First-principles data

When CrB-type SrSi [Cmcm] is calculated with r2SCAN meta-GGA, the unit cell volume (8 atoms) is 221.4 Å³.
When ZrMoO4 [P-421m] is calculated with r2SCAN meta-GGA, the cell volume is 287.0 Å³ and the number of atoms in the cell is 24.
We ran r2SCAN meta-GGA on orthorhombic Al$_5$Co$_2$Pt$_2$Ru [Amm2] and found that its volume of the unit cell (20 atoms) is 258.4 Å³.
When orthorhombic Co$_3$Ge$_3$La$_2$Si$_2$ [Ibam] is calculated with GGA-PBE, the volume of the unit cell is 681.6 Å³ and the number of atoms in the cell is 40.
We ran r2SCAN meta-GGA on tetragonal C$_4$Cr$_4$Y [I4/m] (remark: doubtful) and found that its unit-cell volume is 196.2 Å³ and its number of formula units Z is 2.
When tetragonal LaPtSi$_3$ [I4mm] is calculated with r2SCAN meta-GGA, the unit-cell volume (10 atoms) is 183.8 Å³ and the volume per atom is 18.38 Å³.
When monoclinic AgAuBi$_2$Sr$_2$ [Cm] is calculated with r2SCAN meta-GGA, the unit cell volume (Z = 4) is 720.0 Å³ and the volume per atom is 30.00 Å³.
When Ba2Nd2Cd2H [I-4] is calculated with GGA-PBEsol, the volume of the unit cell is 858.5 Å³, the number of atoms in the cell is 28 and the volume per atom is 30.66 Å³.